Computed values

r²SCAN gives Ca$_2$Pd$_3$AgSb$_4$ (#115) a field gradient Vzz (Ca) of 0.90 ×10²¹ V/m², a field gradient's asymmetry (Ca) of 0.25, a quadrupole coupling size (Ca) of 0.888 MHz, a highest NQR line (Ca) of 0.189 MHz, a field gradient Vzz (Ag) of -0.67 ×10²¹ V/m² and a field gradient's asymmetry (Ag) of 0.00.
r²SCAN gives Tl$_3$SrZn$_2$F$_9$ (#164) a hole mass (in the ab plane) of 2.3 m_e and a hole mass (along c) of 24 m_e.
r²SCAN predicts that the (100) surface of HfVGe (P4/nmm) (7.3 Å film) has a density of states within about 0.2 eV of the Fermi level of 0.863 states/eV per atom.
r²SCAN predicts that ScIn2AlN4 (I-4) has a calculated smallest direct gap of 2.293 eV.
r²SCAN predicts that Sc$_2$BiP (#166) has a volume of 22.6 Å³ per atom.
r²SCAN predicts that Fe2CoGe (F-43m) (+2% uniaxial strain along [001], other dimensions held) has a density of states within about 0.2 eV of the Fermi level of 0.703 states/eV per atom, a mean Fermi velocity of 3.573 10⁵ m/s, a spin polarisation near the Fermi level of -42.66 %, a largest spin moment on one atom of 2.829 μB and a uniaxial stress, positive in tension of 4.280 GPa.
r2SCAN+SOC gives positive charge carriers (holes) in Se$_2$S (#1) (remark: The undoped crystal's own electrons and holes change the coefficient by 10 μV/K or more up to 10¹⁸ per cm³ at 900 K, and the second set's often at heavier doping and lower temperature too. Those values hang on the gap, and on giving electrons and holes the same relaxation time. r2SCAN usually makes a gap too narrow. HSE06 gives these bands a gap of 1.95 eV) a highest power factor over relaxation time (300 K) of 14 ×10¹⁰ W/(m K² s), a highest power factor over relaxation time (600 K) of 28 ×10¹⁰ W/(m K² s) and a highest power factor over relaxation time (900 K) of 35 ×10¹⁰ W/(m K² s).
r²SCAN gives 4H-SiC(0001) substrate with an Mo(110) contact and interstitial chlorine at their interface (areal density 1.22 × 10¹⁴ cm⁻²) (remark: another sort of site lies lower; an idealized interface; this method failed its lab check on Si and Ge) a shift of the electron barrier (doped less clean) of -0.33 eV.
r2SCAN+SOC gives Cs$_2$CdBr$_2$Cl$_2$ (#139) a valence spin splitting of 0.00 meV, a valence spin splitting coefficient α of 0.00 eV Å, a conduction spin splitting of 0.00 meV and a conduction spin splitting coefficient α of 0.00 eV Å.
r2SCAN+rVV10 with HSE06 band edges gives a cobalt-for-indium substitution (Co$_\text{In}$) in Ag$_2$In$_2$TeSe$_3$ (#5) (in the growth regime where the defect forms most readily) a formation energy with Fermi level in mid gap of 0.84 eV.
r²SCAN gives CaPt$_2$Al (#194) a permittivity at 633 nm (ε1) of -4.8 and a permittivity at 633 nm (ε2) of 7.8.
r²SCAN predicts that Ta$_4$W$_3$Fe(010) (#47) (top layer Ta$_2$WFe, then Ta$_2$W$_2$) has a work function of 4.62 eV.
r2SCAN+rVV10 predicts that CsRb2Cu3As2 (R-3m) has a bulk modulus of 27 GPa.
r²SCAN predicts that CaSc$_2$Se$_3$ (#71) has a states at the Fermi level per eV per atom of its element (Ca 3d) of 0.25, a states at the Fermi level per eV per atom of its element (Sc 3d) of 1.15 and a states at the Fermi level per eV per atom of its element (Se 4p) of 0.056.
HSE06+BSE predicts that Ba$_2$ZrGeO$_6$ (#139) has a binding energy of the lowest direct exciton of 0.652 eV and a refractive index at 589 nm with excitons of 2.115.
HSE06+SOC gives positive charge carriers (holes) in Ba$_2$LaTaO$_6$ (#14) a Seebeck coefficient at 300 K (doping 1e+18 per cm³) of 753 μV/K, a Seebeck coefficient at 300 K (doping 1e+19 per cm³) of 555 μV/K, a Seebeck coefficient at 300 K (doping 1e+20 per cm³) of 357 μV/K and a Seebeck coefficient at 300 K (doping 1e+21 per cm³) of 165 μV/K.
HSE06 gives BaSrSiO$_4$ (#143) a calculated least direct gap of 6.03 eV.
r2SCAN+rVV10 predicts that C12H10AgN5O3 (P-1, triclinic) has an energy above hull of 388 meV/atom, a cohesive energy of 4.91 eV/atom and a density of 2.09 g/cm³.
r2SCAN+rVV10 predicts that amorphous Si34Ti7Te59 oxide (remark: a learned potential made the glass) has a density of 4.44 g/cm³.
PET-OMAD-S+D3(BJ) (machine-learned potential) gives RbLiZnSe2 (I-4m2) a bulk modulus of 34 GPa.
r2SCAN+rVV10 predicts that HgI2-type ZnCl$_2$ (for T = 300 K) has a median speed (heat carriers along the best direction) of 1.9 km/s and a median lifetime (heat carriers along the best direction) of 3.9 ps.
r²SCAN gives CaScAg$_2$ (#123) a volume of 22.3 Å³ per atom.
r²SCAN gives Cd2Si2PSbAs2 (C2) a calculated band gap of 0.94 eV.
r²SCAN gives Ca$_2$YZn (#99) a bulk modulus of 30 GPa.
r2SCAN+SOC gives electron carriers in GaSnSbO$_6$ (#163) a Seebeck coefficient at 600 K (doping 1e+18 per cm³) of -389 μV/K, a Seebeck coefficient at 600 K (doping 1e+19 per cm³) of -200 μV/K and a Seebeck coefficient at 600 K (doping 1e+20 per cm³) of -64 μV/K.
r²SCAN predicts that CaRu$_2$B$_2$ (#139) has a colour CIELAB (L*) of 67, a colour CIELAB (a*) of 2, a colour CIELAB (b*) of 2 and a colour CIELAB (C*) of 3.
r2SCAN+rVV10 predicts that InPS$_4$ (#112) has a mean electron mass of 0.90 electron masses.
r²SCAN gives La$_2$RhCuAs$_2$O$_2$ (#115) a states at the Fermi level of 0.39 per eV per atom.
BEEF-vdW gives Pt$_6$FeIr (#164) a density of states within about 0.4 eV of the Fermi level of 1.321 states/eV per atom, a spin polarisation near the Fermi level of -13.88 % and a largest spin moment on one atom of 3.244 μB.
r²SCAN gives PbB$_2$ZrO$_6$ (#148) a volume of 12.4 Å³ per atom.
HSE06 gives KRuHCl$_6$ (#2) a calculated band gap of 1.64 eV.
r²SCAN gives CeAuAsO (P4/nmm) a sizes of spin moments (with spin-orbit coupling, Ce) of 0.31 μB.